Simulation summary

Task: estimate the optB88-vdW result for tetragonal CaRh$_{2}$GaSi (I4mm).
Answer: E$_{form}$ -0.83 eV per atom

Task: estimate the DFT (r2SCAN) result for CrIr2 (Pnma).
Answer: G-modulus 177 GPa, Young's modulus (Y) 435 GPa, Poisson's coefficient ν 0.23, ρ$_{calc}$ 17.8 g/cm^3, bulk modulus 268 GPa and universal anisotropy factor A$_{U}$ 0.03

Q: What does DFT (r2SCAN) give for orthorhombic Ca$_{3}$MgAl (Cmcm)?
A: The hyperbolic window width is 0.00 eV and the mean ε2 over 800–2500 nm (interband only, no Drude term) is 33.

Q: What does DFT (r2SCAN) give for K3CeNp2O9 (Cm)?
A: The hole effective mass at 21° from the c axis is 19 m_e, the hole effective mass along [010] is 26 m_e and the effective mass of holes in a direction inclined at 14° to [101] is 30 m_e.

Q: What does DFT (r2SCAN) give for La2Pt4AuSi3 (P-4m2)?
A: The Pt–Si nearest-neighbor distance is 2.34 angstrom, the Pt–Au nearest-neighbor distance is 2.65 angstrom and the La–Pt nearest-neighbor distance is 3.21 angstrom.

Q: What does r2SCAN+rVV10 give for tetragonal InAlSb$_{2}$ (P$\bar{4}$m2) (at a temperature of 600 K)?
A: The size of cubic forces relative to harmonic forces in per cent for classical thermal motion is 25, the percentage of the inverse lifetime of heat-carrying phonons due to four-phonon collisions is 27 and the percentage of lattice thermal conductivity from wave-like tunnelling is 1.

Task: estimate the BLYP result for tetragonal Sc$_{2}$FeZn$_{4}$Ge$_{2}$ (I4/mmm) (treated as non-magnetic).
Answer: DOS near E$_{F}$ (about ±0.4 eV) 0.674 states/eV per atom

Task: estimate the r2SCAN+rVV10 result for monoclinic CuSO$_{3}$ (C2/m).
Answer: V$_{zz}$(Cu) -5.11 ×10²¹ V/m², EFG asymmetry parameter η at the Cu site 0.24, absolute value of the nuclear quadrupole coupling constant of copper 27.2 MHz, highest nuclear quadrupole resonance frequency of copper 13.7 MHz, V$_{zz}$(S) -21.3 ×10²¹ V/m² and EFG asymmetry parameter η at the S site 0.15

Q: What does DFT (r2SCAN) give for tetragonal BaNiRhGe$_{2}$ (I$\bar{4}$m2)?
A: The orbital-resolved DOS at E$_{F}$ for Ba 5d (eV⁻¹ per Ba atom) is 0.43, the orbital-resolved DOS at E$_{F}$ for Ni 3d (eV⁻¹ per Ni atom) is 0.79, the orbital-resolved DOS at E$_{F}$ for Rh 4d (eV⁻¹ per Rh atom) is 0.70, the orbital-resolved DOS at E$_{F}$ for Ge 4s (eV⁻¹ per Ge atom) is 0.031 and the orbital-resolved DOS at E$_{F}$ for Ge 4p (eV⁻¹ per Ge atom) is 0.45.

Q: What does DFT-PBEsol give for a (0001)-oriented slab of RhPd (~9 Å slab cut parallel to {0001} of the hexagonal parent structure, with Li occupying the outermost Pd sites)?
A: The DOS near E$_{F}$ (about ±0.2 eV) is 1.047 states/eV per atom.

Task: estimate the r2SCAN with HSE06's shift result for amorphous 83SiO$_{2}$–17B$_{2}$O$_{3}$ (mol%) (remark: a learned potential made the glass).
Answer: calculated optical band gap (Tauc) 8.205 eV and n(633 nm) 1.457

Task: estimate the DFT (r2SCAN) result for rhombohedral Li$_{6}$CuAl$_{2}$(22$\bar{4}$3) surface (R$\bar{3}$m).
Answer: E$_{surf}$ 0.74 J m-2

Task: estimate the GFN1-xTB (tight binding) result for Ga4AsN3 (P-43m).
Answer: mixing energy relative to GaAs and GaN in the F$\bar{4}$3m structure -39.81 meV/atom

Task: estimate the DFT (r2SCAN) result for monoclinic K$_{2}$Pd(NO$_{3}$)$_{4}$ (P2$_{1}$/c).
Answer: E$_{hull}$ 0.0 meV/atom, cohesive energy E$_{c}$ 3.83 eV per atom and ρ$_{calc}$ 2.57 g/cm^3
Measurements on it find a density of 2.479 g/cm³ (single crystal, X-ray density from cell, X-ray diffraction).

Q: What does DFT (r2SCAN) give for Ta4NbSn2 (R-3m)?
A: The average Bader volume of Ta is 17.9 Å^3, the average Bader volume of Nb is 16.9 Å^3 and the average Bader volume of Sn is 21.6 Å^3.

Task: estimate the DFT (r2SCAN) result for monoclinic Ca$_{4}$MgRh(010) surface (C2/c) (outermost layer 2 Ca, subsurface Mg).
Answer: E$_{surf}$ 0.45 J m-2

Task: estimate the DFT (r2SCAN) result for orthorhombic BaMg$_{2}$Ga (Cmcm).
Answer: L* (CIELAB colour) 80, CIELAB a* 0.00, b* (CIELAB color) -4 and colour coordinate C* (CIELAB) 4

Task: estimate the hybrid DFT (HSE06) result for monoclinic FeV$_{2}$O$_{4}$ (C2/c).
Answer: calculated minimum direct band gap 2.31 eV

Q: What does r2SCAN + SOC give for open-framework silicon (Si24)?
A: The spin-orbit-induced spin splitting in the valence band is 0.00 meV, the spin-splitting coefficient α$_{VB}$ is 0.00 eV Å, the conduction-band spin splitting is 0.00 meV and the conduction-band spin-splitting coefficient α is 0.00 eV Å.

Task: estimate the DFT (r2SCAN) result for Mg2Rh5B2Sb (P4/mbm).
Answer: Rh 4d electron count per atom (filled states) 8.4, occupied Rh 4d band centre relative to E$_{F}$ -3.23 eV, B 2p electron count per atom (filled states) 2.5, occupied B 2p band centre relative to E$_{F}$ -4.81 eV, Sb 5s electron count per atom (filled states) 1.5 and occupied Sb 5s band centre relative to E$_{F}$ -11.26 eV

Task: estimate the DFT (r2SCAN) result for hexagonal Ni$_{3}$Ga$_{2}$Ge (P6/mmm).
Answer: volume 13.9 Å³/atom

Task: estimate the r2SCAN+rVV10 result for rhombohedral Sr$_{2}$PtGa (R3m).
Answer: D(E$_{F}$) with spin-orbit interaction 0.83 per eV per atom

Q: What does DFT (r2SCAN) give for rhombohedral LiTbSe$_{2}$(10$\bar{1}$4) surface (R$\bar{3}$m) (outermost layer LiTbSe$_{2}$, subsurface LiTbSe$_{2}$)?
A: The E$_{surf}$ is 0.45 J m-2.

Task: estimate the DFT (r2SCAN) result for triclinic AgZnHgI$_{5}$ (P1).
Answer: E$_{form}$ -0.59 eV per atom

Q: What does r2SCAN+rVV10 give for the (10-2) surface of Hg2SnS2Br2 (P21/c) (ending in S over Hg, S and Sn)?
A: The directionally averaged tensile surface stress is 0.1 N/m.

Task: estimate the DFT-PBEsol result for orthorhombic PbGeSi$_{2}$O$_{8}$ (Immm).
Answer: volume 9.7 Å³/atom

Task: estimate the DFT (r2SCAN) result for cubic Sr$_{4}$Au (Pm$\bar{3}$m).
Answer: interband ε$_{2}$ at 3 eV 2.5 and interband ε$_{2}$ at 5 eV 1.7

Task: estimate the SevenNet-0 (machine-learned potential) result for cubic Cr$_{3}$Si (trichromium silicide) (Fm$\bar{3}$m) (uniaxial [001] strain of +1.6%, laterally clamped) (remark: without LO-TO splitting).
Answer: maximum zone-center phonon frequency (no LO-TO splitting) 313 1/cm

Q: What does hybrid DFT (HSE06) give for ZnFeP2O7 (P21/c)?
A: The calculated bandgap is 3.96 eV.

Q: What does DFT (r2SCAN) give for rhombohedral Al$_{2}$S$_{3}$ (aluminium sulfide) (R$\bar{3}$c) (at a temperature of 600 K)?
A: The cutoff frequency for 50% of the phonon heat transport is 116 1/cm and the cutoff frequency for 90% of the phonon heat transport is 277 1/cm.

Q: What does DFT (r2SCAN) give for orthorhombic Sm$_{2}$SnS$_{5}$ (Pbam) (at a temperature of 300 K)?
A: The size of cubic forces relative to harmonic forces in per cent for classical thermal motion is 17, the percentage of the inverse lifetime of heat-carrying phonons due to four-phonon collisions is 4 and the percentage of lattice thermal conductivity from wave-like tunnelling is 6.

Q: What does DFT (r2SCAN) give for Mn2Si (I4/mmm)?
A: The unscreened plasma frequency is 1.79 eV, the Fermi velocity v$_{F}$ (rms) is 2.10 ×10⁵ m/s, the figure of merit ρ$_{0λ}$ is 41.3 ×10⁻¹⁶ Ω m², the min. plasma freq. is 1.64 eV, the largest principal plasma frequency is 1.85 eV and the resistivity × MFP along the best axis is 34.4 ×10⁻¹⁶ Ω m².